Simulation summary

1. Sc₅Mg₂Ni₂Au [P4/mbm]: r2SCAN Sc 3d contribution to N(EF) in states per eV per Sc atom 0.80, Ni 3d contribution to N(EF) in states per eV per Ni atom 0.12, Au 5d contribution to N(EF) in states per eV per Au atom 0.046